DFT results

crystal & space group & method & result \\
\hline
Zr$_{12}$Mg$_4$C$_3$N$_{13}$ & R$\bar{3}$m & r2SCAN meta-GGA & cell volume (hexagonal axes) 1142 Å³; number of atoms in the cell 96; volume per atom 11.90 Å³ \\
Nb$_3$LaO$_9$ & C2/m & r2SCAN meta-GGA & unit-cell volume 735.3 Å³; number of formula units Z 4; volume per atom 14.14 Å³ \\
phase III potassium nitrate & - & r2SCAN meta-GGA & unit-cell volume (hexagonal axes) 226.8 Å³; number of atoms in the cell 15 \\
Hg$_3$MgSe$_2$Te$_2$ & Cmm2 & HSE06 hybrid DFT & unit-cell volume 506.1 Å³; number of formula units Z 2; volume per atom 31.63 Å³ \\
BiCu$_3$S$_4$ & P$\bar{4}$3m & DFT (PBEsol) & volume of the unit cell 157.9 Å³; number of atoms in the cell 8 \\
MgRu2Zn & I4/mmm & r2SCAN meta-GGA & unit cell volume 117.9 Å³; number of formula units Z 2 \\
AlGaAs$_2$ & R$\bar{3}$m & DFT (PBEsol) & unit cell volume (hexagonal axes) 222.2 Å³; number of formula units Z 3 \\
Sc$_2$CSe & P6$_3$/mmc & PET-OMAD-S (machine-learned potential) & volume of the conventional unit cell (8 atoms) 126.9 Å³ \\
Sn5Mg3O8 & P4mm & rev-vdW-DF2 & conventional cell volume (16 atoms) 282.6 Å³; volume per atom 17.66 Å³ \\
CuCeSe$_2$ & P2$_1$/c & r2SCAN meta-GGA & volume of the conventional unit cell 365.4 Å³; number of formula units Z 4; volume per atom 22.84 Å³ \\
hcp Mg & P63/mmc & r2SCAN meta-GGA & cell volume (2 atoms) 44.83 Å³ \\
ZnGeP2 & Aem2 & HSE06 hybrid DFT & unit cell volume (Z = 8) 644.9 Å³ \\
Sn$_3$In$_3$Ni$_2$Sr$_2$ & C2 & r2SCAN+rVV10 & cell volume V 480.5 Å³; number of formula units Z 2; volume per atom 24.02 Å³ \\
cubic boron arsenide & - & SCAN & cell volume (8 atoms) 108.9 Å³; volume per atom 13.61 Å³ \\
Bi$_3$DyPbSi$_3$O$_{13}$ & P2$_1$ & r2SCAN meta-GGA & unit cell volume (42 atoms) 566.6 Å³ \\
V$_2$Ti$_3$CN$_4$ & R$\bar{3}$m & DFT-LDA & volume of the unit cell (hexagonal axes) 265.1 Å³; number of formula units Z 3; volume per atom 8.838 Å³ \\